{"formula": "BaFe2CmO5", "sg": "P4/mmm", "xc": "r2SCAN+U shifted to the HSE06 gap", "refractive index at long wavelengths": 2.66, "electronic permittivity": 7.08, "birefringence at long wavelengths": 0.964, "birefringence at 589 nm": 1.778, "onset of direct absorption at 1 per μm [eV]": 1.55, "theoretical onset above band gap [eV]": 0.06}
{"formula": "CoGaSn", "sg": "F-43m", "xc": "DFT (r2SCAN)", "nearest neighbours (Co–Ga) [Å]": 2.54, "nearest neighbours (Co–Sn) [Å]": 2.54}
{"formula": "As4 Te1 Y5", "sg": "Immm, No. 71", "xc": "r2SCAN+rVV10", "shear modulus [GPa]": 55, "Young's modulus [GPa]": 135}
{"formula": "In3Se", "sg": "Imm2", "xc": "r2SCAN+rVV10", "states at the Fermi level [per eV per atom]": 0.31}
{"formula": "strontium manganese niobium oxide (Sr₂MnNbO₆)", "sg": "C2/m, No. 12", "xc": "r2SCAN+U", "volume [Å³/atom]": 13}
{"formula": "Hf4FePd", "sg": "P4/mcc", "xc": "DFT (r2SCAN)", "states at the Fermi level [per eV per atom]": 1.03}
{"formula": "ordered CdS₀.₈₇₅Se₀.₁₂₅", "sg": "Pmm2, No. 25", "case": "Mn_Cd (site 2 of 6), 1/16 substitution", "xc": "HLE16", "theoretical widest gap near the Fermi level [eV]": 2.380, "theoretical gap between filled and empty levels [eV]": 2.380}
{"formula": "cesium calcium mercury chloride (Cs₃CaHg₂Cl₉)", "sg": "P3̄m1, No. 164", "xc": "hybrid DFT (HSE06)", "theoretical least direct gap [eV]": 2.50, "theoretical band gap with spin-orbit coupling [eV]": 2.41, "theoretical least direct gap with spin-orbit coupling [eV]": 2.44}
{"formula": "magnesium beryllium selenide (MgBeSe₂)", "sg": "I4̄2d, No. 122", "case": "V_Se, at the chemical potential limit most favorable to the defect", "xc": "r2SCAN with HSE06 band edges", "remark": "further charges may be stable", "formation energy with Fermi level at valence band top (charge +2) [eV]": -1.11, "formation energy with Fermi level at valence band top (charge +1) [eV]": 0.66, "formation energy with Fermi level at valence band top (charge 0) [eV]": 2.70, "formation energy with Fermi level at valence band top (charge -1) [eV]": 6.33, "formation energy with Fermi level at valence band top (charge -2) [eV]": 9.96, "formation energy with Fermi level at valence band top (charge -3) [eV]": 14.56}
{"formula": "Bi1 C4 N4 Rb1 S4", "sg": "P2₁2₁2, No. 18", "xc": "DFT (r2SCAN)", "energy above hull [meV/atom]": 250, "cohesive energy [eV/atom]": 4.62, "density [g/cm³]": 3.02, "formation energy with spin-orbit coupling [eV/atom]": 0.016}
{"formula": "Na(NH3)I", "sg": "P21/m", "xc": "r2SCAN+rVV10", "theoretical least direct gap with spin-orbit coupling [eV]": 3.88}
{"formula": "potassium thallium niobium bromide (K₂TlNbBr₈)", "sg": "P1̄, No. 2", "xc": "r2SCAN+rVV10", "energy above hull [meV/atom]": 50, "cohesive energy [eV/atom]": 3.19, "density [g/cm³]": 4.25, "formation energy with spin-orbit coupling [eV/atom]": -1.269}
{"formula": "F1 Pt1 Te2", "sg": "C2/m, No. 12", "xc": "r2SCAN+rVV10", "field gradient Vzz (F) [×10²¹ V/m²]": 14.2, "field gradient's asymmetry (F)": 0.05}
{"formula": "cadmium aluminum oxide (CdAl₄O₇)", "sg": "C2/c, No. 15", "xc": "DFT (r2SCAN)", "electronic permittivity": 2.86, "ionic permittivity": 6.63, "refractive index": 1.69, "birefringence": 0.041, "reflectance below the gap": 0.066, "electronic polarisability [Å³ per formula unit]": 13.4}
{"formula": "ScPtCu", "sg": "Cmcm", "xc": "DFT (r2SCAN)", "states at the Fermi level per eV per atom of its element (Sc 3d)": 0.51, "states at the Fermi level per eV per atom of its element (Pt 5d)": 0.14, "states at the Fermi level per eV per atom of its element (Cu 3d)": 0.080}
{"formula": "AgHg2Br5", "sg": "Cm", "xc": "hybrid DFT (HSE06)", "theoretical least direct gap [eV]": 2.46, "theoretical band gap with spin-orbit coupling [eV]": 1.90, "theoretical least direct gap with spin-orbit coupling [eV]": 2.42}
{"formula": "zirconium niobium aluminum carbide (ZrNb₃Al₂C₂)", "sg": "P3m1, No. 156", "xc": "DFT (r2SCAN)", "elongation of the equilibrium shape": 1.12, "flatness of the equilibrium shape": 1, "share of the equilibrium shape on its main form of face [%]": 44, "mean surface energy of the equilibrium shape [J/m²]": 2.20, "formation energy of a 5 nm particle [eV per atom]": -0.359, "sphericity of the equilibrium shape": 0.93}
{"formula": "Hg₂P₂O₇·2H₂O", "sg": "P1̄, No. 2", "case": "holes", "xc": "r2SCAN+SOC", "remark": "The holes are so heavy that they may hop rather than move in bands, which the calculation assumes", "highest power factor over relaxation time (300 K) [×10¹⁰ W/(m K² s)]": 6.5, "highest power factor over relaxation time (600 K) [×10¹⁰ W/(m K² s)]": 6.3, "highest power factor over relaxation time (900 K) [×10¹⁰ W/(m K² s)]": 6.1}
{"formula": "Mn (manganese metal)", "sg": "Im3̄m, No. 229", "xc": "DFT (r2SCAN)", "states at the Fermi level per eV per atom of its element (Mn 3d)": 0.51}
{"formula": "Fm-3m Al(100) on Cmcm CaSO4(010)", "xc": "r2SCAN+rVV10 with HSE06 band edges", "remark": "this method failed a lab check: a barrier's change between two metals on one substrate", "electron barrier [eV]": 3.43, "hole barrier [eV]": 4.78}
{"formula": "Ti₃VIr₆ intermetallic", "sg": "P2₁/m, No. 11", "xc": "DFT (r2SCAN)", "theoretical band gap [eV]": 0.0}
{"formula": "CaLa3Bi2", "sg": "P-4m2", "xc": "r2SCAN+rVV10", "theoretical band gap [eV]": 0.0}
{"formula": "C6H8Cl2N2O2Zn", "sg": "Pc", "xc": "r2SCAN+rVV10", "elastic constant (C46) [GPa]": 0.0}
{"formula": "P4 Rb2 Si1 Zn3", "sg": "C222, No. 21", "xc": "DFT (r2SCAN)", "distance to the next valence band [eV]": 0.01}
{"formula": "Ta₃PdAu intermetallic", "sg": "I4mm, No. 107", "xc": "DFT (r2SCAN)", "states at the Fermi level per eV per atom of its element (Ta 5d)": 0.61, "states at the Fermi level per eV per atom of its element (Pd 4d)": 0.19, "states at the Fermi level per eV per atom of its element (Au 5d)": 0.093}
{"formula": "Zr4CoBi2", "sg": "I4/mcm", "xc": "DFT (r2SCAN)", "elastic constant (C11) [GPa]": 146, "elastic constant (C12) [GPa]": 47.3, "elastic constant (C13) [GPa]": 51.3, "elastic constant (C33) [GPa]": 178, "elastic constant (C44) [GPa]": 45.2, "elastic constant (C66) [GPa]": 58.2}
{"formula": "TiNbNi intermetallic", "sg": "Fmmm, No. 69", "xc": "DFT (r2SCAN)", "volume [Å³/atom]": 15}
{"formula": "CaNi₂In₉ intermetallic", "sg": "P6/mmm, No. 191", "xc": "DFT (r2SCAN)", "shear modulus [GPa]": 13.7, "Young's modulus [GPa]": 38.1, "Poisson ratio": 0.39, "density [g/cm³]": 7.08, "hydrostatic bulk modulus [GPa]": 57.8, "universal anisotropy index": 1.1}
{"formula": "gadolinium rhodium silicide (GdRhSi)", "sg": "Pnma, No. 62", "xc": "DFT (r2SCAN)", "net moment [μB/atom]": 0.0}
{"formula": "Al2Ti2O7", "sg": "C2/c", "case": "at 6 GPa", "xc": "HSE06+BSE", "binding energy of the lowest direct exciton [eV]": 1.526, "energy of the lowest bright exciton [eV]": 3.987, "refractive index at 589 nm with excitons": 2.056}
{"formula": "Y3PdIn5", "sg": "P-62m", "case": "+1.5% uniaxial strain along [1-100]", "xc": "r2SCAN+SOC", "density of states within about 0.2 eV of the Fermi level [states/eV per atom]": 0.296, "energy relative to the unstrained cell [meV/atom]": 1.665, "uniaxial stress, positive in tension [GPa]": 1.481}
{"formula": "TiN(001) bonded to Zr-terminated ZrB₂(0001) (aluminium diboride type)", "xc": "r2SCAN+rVV10", "work of separation [J/m²]": 2.86, "work of adhesion (at most twice the metal's surface energy) [J/m²]": 2.86, "spacing [Å]": 2.30}